Q: What does r2SCAN+SOC give for Co4Ga (I4/m)?
A: The μ_orb of Co (spins ∥ c) is 0.067 μ_B and the m_orb(Co) for M ∥ a is 0.065 μ_B.

Q: What does r2SCAN+SOC give for Rb2CuF4 (Cmce)?
A: The m_orb(Cu) for M ∥ a is 0.034 μ_B and the orbital moment μ_L of Cu for b-axis magnetisation is 0.061 μ_B.

Q: What does r2SCAN+SOC give for TiVS4 (C2/m)?
A: The orbital moment μ_L of V for b-axis magnetisation is -0.020 μ_B.

Task: estimate the r2SCAN+SOC result for HfNi5 (Cmmm).
Answer: m_orb(Hf) for M ∥ a -0.003 μ_B and μ_orb of Hf (spins ∥ c) -0.005 μ_B

Task: estimate the r2SCAN+SOC result for Na3In3VCl8 (R-3m).
Answer: μ_orb of V (spins ∥ c) -0.025 μ_B and m_orb(V) for M ∥ a -0.026 μ_B

Task: estimate the r2SCAN+SOC result for TaVRhPt (Pmmm).
Answer: orbital moment μ_L of Pt for b-axis magnetisation 0.009 μ_B and μ_orb of V (spins ∥ c) -0.022 μ_B

Task: estimate the r2SCAN+SOC result for MnHf3Se8 (R-3m).
Answer: m_orb(Mn) for M ∥ a 0.027 μ_B

Task: estimate the r2SCAN+SOC result for Sc3CoNi2 (P4/mmm).
Answer: μ_orb of Co (spins ∥ c) 0.040 μ_B, μ_orb of Ni (spins ∥ c) 0.009 μ_B and m_orb(Co) for M ∥ a 0.044 μ_B

Task: estimate the r2SCAN+SOC result for SrMnFeC2 (I-4m2).
Answer: μ_orb of Mn (spins ∥ c) 0.001 μ_B

Task: estimate the r2SCAN+SOC result for Y3Fe6CoNi2 (R-3m).
Answer: μ_orb of Co (spins ∥ c) 0.063 μ_B, μ_orb of Ni (spins ∥ c) 0.038 μ_B, m_orb(Co) for M ∥ a 0.065 μ_B and m_orb(Ni) for M ∥ a 0.060 μ_B

Q: What does r2SCAN+SOC give for MnPt5Ag2 (I4/mmm)?
A: The μ_orb of Ag (spins ∥ c) is -0.003 μ_B.

Task: estimate the r2SCAN+SOC result for ordered Hf0.5Ti1.5Mn (P4/mmm).
Answer: m_orb(Hf) for M ∥ a -0.010 μ_B

Task: estimate the r2SCAN+SOC result for LaCrAsO (P4/nmm).
Answer: μ_orb of Cr (spins ∥ c) -0.014 μ_B

Task: estimate the r2SCAN+SOC result for Hf2Fe2Ge2C (C2/m).
Answer: orbital moment μ_L of Hf for b-axis magnetisation -0.003 μ_B, orbital moment μ_L of Fe for b-axis magnetisation 0.081 μ_B and orbital moment μ_L of Ge for b-axis magnetisation 0.003 μ_B

Task: estimate the r2SCAN+SOC result for Mn2PdAu2 (C2/m).
Answer: orbital moment μ_L of Pd for b-axis magnetisation 0.003 μ_B and orbital moment μ_L of Au for b-axis magnetisation 0.011 μ_B

Task: estimate the r2SCAN+SOC result for LaFeB (P4/nmm).
Answer: μ_orb of Fe (spins ∥ c) 0.042 μ_B and m_orb(Fe) for M ∥ a 0.046 μ_B

Q: What does r2SCAN+SOC give for HfMnSb (Pnma)?
A: The orbital moment μ_L of Hf for b-axis magnetisation is -0.001 μ_B.

Task: estimate the r2SCAN+SOC result for Rb3Cr(O2)4 (I-42m).
Answer: μ_orb of Cr (spins ∥ c) -0.023 μ_B and m_orb(Cr) for M ∥ a -0.008 μ_B

Task: estimate the r2SCAN+SOC result for VAsTe4 (C2/m).
Answer: As orbital moment for magnetization along [103] 0.002 μ_B, orbital moment μ_L of V for b-axis magnetisation -0.031 μ_B and orbital moment μ_L of As for b-axis magnetisation 0.000 μ_B

Task: estimate the r2SCAN+SOC result for Co2CrIn (Fm-3m).
Answer: Co orbital moment for magnetization along [1 −1 0] 0.052 μ_B

Q: What does r2SCAN+SOC give for Ti3Pd3Pt2 (Pmmm)?
A: The m_orb(Pt) for M ∥ a is -0.006 μ_B.

Q: What does r2SCAN+SOC give for vanadium digermanide (VGe2) (Fddd)?
A: The μ_orb of V (spins ∥ c) is -0.009 μ_B.

Q: What does r2SCAN+SOC give for FePtAl (Cmcm)?
A: The orbital moment μ_L of Pt for b-axis magnetisation is 0.017 μ_B, the orbital moment μ_L of Al for b-axis magnetisation is 0.001 μ_B and the m_orb(Pt) for M ∥ a is 0.025 μ_B.

Q: What does r2SCAN+SOC give for YMnCo (Imma)?
A: The orbital moment μ_L of Y for b-axis magnetisation is -0.007 μ_B, the orbital moment μ_L of Co for b-axis magnetisation is 0.071 μ_B and the μ_orb of Co (spins ∥ c) is 0.070 μ_B.

Task: estimate the r2SCAN+SOC result for Sc2MnCo3 (P6_3/mmc).
Answer: μ_orb of Co (spins ∥ c) 0.072 μ_B and m_orb(Co) for M ∥ a 0.068 μ_B

Q: What does r2SCAN+SOC give for LaNi3Pt2 (P6/mmm)?
A: The μ_orb of Ni (spins ∥ c) is 0.050 μ_B, the μ_orb of Pt (spins ∥ c) is 0.026 μ_B and the m_orb(Pt) for M ∥ a is 0.050 μ_B.

Task: estimate the r2SCAN+SOC result for CoMnO4 (P-1).
Answer: orbital moment per Co atom for M ∥ [0.32 1 0.44] 0.004 μ_B, orbital moment per Mn atom for M ∥ [0.32 1 0.44] -0.013 μ_B, orbital moment per Co atom for M ∥ [1 −0.15 −0.02] 0.021 μ_B and orbital moment per Mn atom for M ∥ [1 −0.15 −0.02] -0.014 μ_B

Task: estimate the r2SCAN+SOC result for BaCrAsO6 (P312).
Answer: orbital moment per Cr atom for M ∥ [−0.04 0 1] -0.005 μ_B and orbital moment per Cr atom for M ∥ [1 0 0.03] -0.019 μ_B